DFT results

According to r²SCAN+rVV10, triclinic molybdenum nitride trichloride (P-1) has a stiffness matrix element C45 of 1.8 GPa, a stiffness matrix element C46 of 0.1 GPa and a stiffness matrix element C56 of 2.2 GPa.

According to r2SCAN meta-GGA, monoclinic pentacopper silicide (Cm) has a stiffness matrix element C11 of 239 GPa, a stiffness matrix element C12 of 124 GPa, a stiffness matrix element C13 of 131 GPa, a stiffness matrix element C22 of 213 GPa, a stiffness matrix element C23 of 142 GPa and a stiffness matrix element C33 of 216 GPa.

At the r2SCAN meta-GGA level, orthorhombic Ca2 Ge1 In2 Sr1 (Cmcm) shows a stiffness matrix element C44 of 29.1 GPa, a stiffness matrix element C55 of 33.8 GPa and a stiffness matrix element C66 of 18.7 GPa.

At the r2SCAN meta-GGA level, orthorhombic Mg1 Rh1 Zn1 (Imma) shows a stiffness matrix element C11 of 184 GPa, a stiffness matrix element C12 of 62.2 GPa, a stiffness matrix element C13 of 92.3 GPa, a stiffness matrix element C22 of 215 GPa, a stiffness matrix element C23 of 102 GPa and a stiffness matrix element C33 of 186 GPa.

According to r2SCAN meta-GGA, Sc2Ir3Al (Cmmm) has a stiffness matrix element C11 of 331 GPa, a stiffness matrix element C12 of 124 GPa, a stiffness matrix element C13 of 144 GPa, a stiffness matrix element C22 of 343 GPa, a stiffness matrix element C23 of 140 GPa and a stiffness matrix element C33 of 309 GPa.

According to r2SCAN meta-GGA, monoclinic Cr2 Ga1 K1 O8 (C2/m) has a stiffness matrix element C44 of 20.0 GPa, a stiffness matrix element C55 of 13.2 GPa, a stiffness matrix element C66 of 27.0 GPa, a stiffness matrix element C15 of -9.3 GPa, a stiffness matrix element C25 of -3.6 GPa and a stiffness matrix element C35 of -3.4 GPa.

At the r2SCAN meta-GGA level, hexagonal Bi1 C2 Ge1 Sc4 (P-6m2) shows a stiffness matrix element C11 of 202 GPa, a stiffness matrix element C12 of 67.1 GPa, a stiffness matrix element C13 of 48.3 GPa, a stiffness matrix element C33 of 191 GPa and a stiffness matrix element C44 of 54.9 GPa.

According to r2SCAN meta-GGA, tetragonal Sc1 Zn1 Zr2 (I4/mmm) has a stiffness matrix element C11 of 143 GPa, a stiffness matrix element C12 of 46.0 GPa, a stiffness matrix element C13 of 71.3 GPa, a stiffness matrix element C33 of 118 GPa, a stiffness matrix element C44 of 64.0 GPa and a stiffness matrix element C66 of 46.0 GPa.

At the r2SCAN meta-GGA level, hexagonal Cu1 Sb1 Y1 (P-6m2) shows a stiffness matrix element C11 of 182 GPa, a stiffness matrix element C12 of 84.1 GPa, a stiffness matrix element C13 of 37.8 GPa, a stiffness matrix element C33 of 129 GPa and a stiffness matrix element C44 of 51.1 GPa.

According to r2SCAN meta-GGA, monoclinic Ge2 La4 Sn5 (P2/m) has a stiffness matrix element C11 of 98.1 GPa, a stiffness matrix element C12 of 42.1 GPa, a stiffness matrix element C13 of 42.1 GPa, a stiffness matrix element C22 of 98.5 GPa, a stiffness matrix element C23 of 42.4 GPa and a stiffness matrix element C33 of 98.0 GPa.

According to r²SCAN+rVV10, triclinic PdC10N2H10Cl6 (P-1) has a stiffness matrix element C44 of 8.4 GPa, a stiffness matrix element C55 of 5.0 GPa, a stiffness matrix element C66 of 3.7 GPa, a stiffness matrix element C14 of -2.0 GPa, a stiffness matrix element C15 of 0.3 GPa and a stiffness matrix element C16 of -1.6 GPa.

According to r2SCAN meta-GGA, Mg(OH)F (Pnma) has a stiffness matrix element C11 of 165 GPa, a stiffness matrix element C12 of 50.3 GPa, a stiffness matrix element C13 of 43.9 GPa, a stiffness matrix element C22 of 184 GPa, a stiffness matrix element C23 of 30.0 GPa and a stiffness matrix element C33 of 105 GPa.

At the r2SCAN meta-GGA level, Y4RuRh (C2/c) shows a stiffness matrix element C44 of 16.3 GPa, a stiffness matrix element C55 of 29.3 GPa, a stiffness matrix element C66 of 8.0 GPa, a stiffness matrix element C15 of 1.6 GPa, a stiffness matrix element C25 of 9.8 GPa and a stiffness matrix element C35 of -1.7 GPa.

According to r2SCAN meta-GGA, hexagonal sodium arsenide (P63/mmc) has a stiffness matrix element C11 of 51.7 GPa, a stiffness matrix element C12 of 18.8 GPa, a stiffness matrix element C13 of 5.7 GPa, a stiffness matrix element C33 of 59.8 GPa and a stiffness matrix element C44 of 11.2 GPa.

At the r2SCAN meta-GGA level, LaPdAl2 (Cmcm) shows a stiffness matrix element C11 of 160 GPa, a stiffness matrix element C12 of 49.4 GPa, a stiffness matrix element C13 of 74.6 GPa, a stiffness matrix element C22 of 113 GPa, a stiffness matrix element C23 of 45.9 GPa and a stiffness matrix element C33 of 128 GPa.

According to r2SCAN meta-GGA, tetragonal As1 Pt5 Y1 (P4/mmm) has a stiffness matrix element C11 of 254 GPa, a stiffness matrix element C12 of 184 GPa, a stiffness matrix element C13 of 142 GPa, a stiffness matrix element C33 of 282 GPa, a stiffness matrix element C44 of 52.6 GPa and a stiffness matrix element C66 of 89.3 GPa.